- Pr₃NiGa₁₀ (space group #47): r²SCAN electron–phonon coupling constant λ 0.39, relative contribution of the three lowest phonon branches to λ 33 %, superconducting critical temperature Tc in the absence of 4f moments 0.15 K, Tc (anisotropic gap, no 4f moments) 0.20 K, Tc (McMillan, no 4f moments) 0.18 K, Allen-Dynes superconducting critical temperature in the absence of 4f moments 0.18 K
- CaCu5-type YFe5 (space group P6/mmm): PBEsol spin-resolved e-ph coupling parameter λ (minority spin) 0.38, minority-spin transport electron-phonon coupling constant 0.35
- HoCoC₂ (space group #38): r²SCAN electron–phonon coupling constant λ 0.27, relative contribution of the three lowest phonon branches to λ 21 %, superconducting critical temperature Tc in the absence of 4f moments 0.00 K, Tc (anisotropic gap, no 4f moments) 0.00 K, phonon-enhanced Sommerfeld coefficient 4.1 mJ/(K² mol of formula units), spin-summed density of states at the Fermi energy 0.34 per eV per atom
- LaNi2Al3 (space group Cmcm): r²SCAN electron–phonon coupling constant λ 0.22, relative contribution of the three lowest phonon branches to λ 21 %, superconducting critical temperature Tc 0.00 K, anisotropic superconducting transition temperature 0.00 K, phonon-enhanced Sommerfeld coefficient 7.4 mJ/(K² mol of formula units), spin-summed density of states at the Fermi energy 0.43 per eV per atom